Crystal & Symmetry & System & Theory & Remark & Result \\
\hline
Nb3Ru & Pm-3n & neutral C interstitial, 32-atom cell & PBEsol & - & density of states within about 0.4 eV of the Fermi level 0.762 states/eV per atom \\
Zr2GaSb3 & P-4m2 & substitutional Ta on the Zr site, site fraction 1/8 & PBEsol & - & density of states within about 0.4 eV of the Fermi level 0.355 states/eV per atom \\
Sc8N5 & R-3m & - & PBEsol & - & density of states within about 0.4 eV of the Fermi level 0.447 states/eV per atom \\
W2V2S7Se & P3m1 & neutral antisite vanadium on the W sublattice (site 2 of 2), cell size N_atoms = 36 & r2SCAN & - & density of states within about 0.4 eV of the Fermi level 0.215 states/eV per atom; spin polarisation near the Fermi level -23.53 %; net spin moment of the cell 5.692 μB; largest spin moment on one atom 0.950 μB \\
PuSi3 & P4/mmm & - & PBEsol+SOC & - & density of states within about 0.4 eV of the Fermi level 0.909 states/eV per atom; largest spin moment on one atom 3.778 μB; largest orbital moment on one atom, in size 1.401 μB \\
Co3Si & P63/mmc & substitutional Be on the Si site, site fraction 1/6 & r2SCAN & doubtful: the cells may be in different spin or electronic states, so their differences needn't come from the stated change & density of states within about 0.4 eV of the Fermi level 0.906 states/eV per atom; net spin moment of the cell 24.32 μB \\
Ru3Pt & P63/mmc & - & HSE06 & - & density of states within about 0.4 eV of the Fermi level 0.830 states/eV per atom \\
Y4NbV3Si4 & I-42m & at the lattice parameters of Sc4NbV3Si4 & BEEF-vdW & - & density of states within about 0.4 eV of the Fermi level 0.841 states/eV per atom; spin polarisation near the Fermi level 0.83 %; largest spin moment on one atom 0.073 μB \\
Zr6Sn3N2 & C2/m & - & PBEsol & - & density of states within about 0.4 eV of the Fermi level 0.613 states/eV per atom \\
SnMo3S2Se6 & P3m1 & - & MS-PBEl & - & density of states within about 0.4 eV of the Fermi level 0.174 states/eV per atom \\
BiAsSe & Pnma & substitutional Sn on the As site, site fraction 1/8 & MS1 & - & density of states within about 0.4 eV of the Fermi level 0.176 states/eV per atom \\
Cd2Zn3O5 & R-3m & - & PBEsol & - & density of states within about 0.4 eV of the Fermi level 0.207 states/eV per atom \\
ZrVSn & I4/mmm & - & AM05 & - & density of states within about 0.4 eV of the Fermi level 0.763 states/eV per atom \\
Mg14SiSb & P-6m2 & substitutional Li on the Mg site (next to 10 Mg and 2 Sb), with 7.14% lithium & PBEsol & doubtful: the average over energy may be far from the value at the Fermi level itself, and can even change the other way & density of states within about 0.4 eV of the Fermi level 0.375 states/eV per atom \\
TiCuAgF8 & P3m1 & at 8 GPa & BEEF-vdW & doubtful & density of states within about 0.4 eV of the Fermi level 0.523 states/eV per atom; largest spin moment on one atom 0.285 μB \\
Pd2InSb & P21/c & - & LDA & - & density of states within about 0.4 eV of the Fermi level 0.306 states/eV per atom \\